{"compound": "N₄NbTa₂", "space_group": "I4/mmm", "method": "r2SCAN+rVV10, for the best-conducting or the mean polarisation", "remark": "above a zero of ε1 at 2.63 eV that is too damped to count", "lowest plasmon energy ħω_p (highest-conductivity or averaged polarization) [eV]": 15.48}
{"compound": "IrCu3", "space_group": "Pnma", "method": "r2SCAN, for the best-conducting or the mean polarisation", "remark": "above a zero of ε1 at 5.87 eV that is too damped to count", "lowest plasmon energy ħω_p (highest-conductivity or averaged polarization) [eV]": 16.35}
{"compound": "Bi₂RaZn", "space_group": "I4/mmm", "method": "r2SCAN+rVV10, for the best-conducting or the mean polarisation", "remark": "above a zero of ε1 at 1.55 eV that is too damped to count", "lowest plasmon energy ħω_p (highest-conductivity or averaged polarization) [eV]": 11.02}
{"compound": "Mg₄Ni", "space_group": "I4/m", "method": "r2SCAN+rVV10, for the best-conducting or the mean polarisation", "lowest plasmon energy ħω_p (highest-conductivity or averaged polarization) [eV]": 11.65}
{"compound": "Ni3Sn4", "space_group": "C2/m", "method": "r2SCAN, for the best-conducting or the mean polarisation", "remark": "above a zero of ε1 at 2.58 eV that is too damped to count", "lowest plasmon energy ħω_p (highest-conductivity or averaged polarization) [eV]": 15.33}
{"compound": "Al₂InPd₅", "space_group": "I4/mmm", "system": "wavelength: 633, thickness: 10", "method": "PBEsol, for the best-conducting or the mean polarisation", "remark": "above a zero of ε1 at 3.65 eV that is too damped to count", "lowest plasmon energy ħω_p (highest-conductivity or averaged polarization) [eV]": 14.36}